{"formula": "TlEu(SO4)2", "sg": "P2/c", "xc": "r2SCAN meta-GGA", "unit cell volume (24 atoms) [Å³]": 360.5}